Calculated properties

* Al2InRhSc3Ge2 [#38]: r2SCAN meta-GGA electrons per atom (filled shells, Ge 4p) 3.2, band centre from the Fermi level (filled shells, Ge 4p) -3.45 eV
* amorphous Zr43Hf29Ta28 oxide: r2SCAN+rVV10 (remark: a learned potential made the glass) density 7.366 g/cm³, Young's modulus 129.522 GPa, mean coordination of the cations 6.346, mean bond length 2.090 Å, formation energy -3.476 eV/atom
* GaMn4Hf [#216]: r2SCAN meta-GGA interband ε2 (0.5 eV) 82, interband ε2 (0.75 eV) 56, interband ε2 (1 eV) 47, interband ε2 (1.25 eV) 45, interband ε2 (1.5 eV) 43, interband ε2 (2 eV) 28
* α-tungsten monoboride [#141]: DFT (PBEsol) formation energy -0.4 eV per atom; vs experiment: formation enthalpy = -66.1 kJ/mol (tetragonal, 298 K)
* Fe2Cs7O8 [#14]: r2SCAN+U magnetic moment 0.4 μB per atom
* orthorhombic Sb2Se3 [Pnma], Co on Sb's site, site 4c at 0.36 0.25 0.96: r2SCAN+rVV10 with HSE06 band edges transition level above valence band (-2/-3) 1.40 eV, transition level below conduction band (-2/-3) 0.01 eV
* SrCu3Au2 [P6/mmm]: r2SCAN meta-GGA mean Bader basin volume (Sr) 18.1 Å³, mean Bader basin volume (Cu) 15.5 Å³, mean Bader basin volume (Au) 21.7 Å³
* CuNi2Co [#139]: WC density of states within about 0.2 eV of the Fermi level 1.116 states/eV per atom, mean Fermi velocity 2.581 10⁵ m/s, spin polarisation near the Fermi level -69.73 %, largest spin moment on one atom 1.680 μB
* BiPtZr [#139]: r2SCAN+rVV10 exfoliation energy 25.2 meV/Å², exfoliation energy 52 meV/atom, exfoliation energy without relaxing the layer 31.6 meV/Å², exfoliation energy from a better stacking 34.7 meV/Å², layer states at Fermi level 0.50 per eV per atom
* CaLa2Se3 [Immm]: r2SCAN+rVV10 field gradient Vzz (Ca) 0.66 ×10²¹ V/m², field gradient's asymmetry (Ca) 0.33, quadrupole coupling size (Ca) 0.653 MHz, highest NQR line (Ca) 0.138 MHz, field gradient Vzz (La) 1.17 ×10²¹ V/m², field gradient's asymmetry (La) 0.61
* ZnV2C [#160]: r2SCAN meta-GGA unscreened plasma energy of free electrons 2.08 eV, lowest plasmon 13.52 eV, sunlight absorbed by an opaque piece 45 %, daylight through a 10 nm film 21 %, width of hyperbolic range 0.00 eV, mean interband ε2 from 800 to 2500 nm 38
* Cs3BAsP [#9]: r2SCAN meta-GGA volume 39 Å³ per atom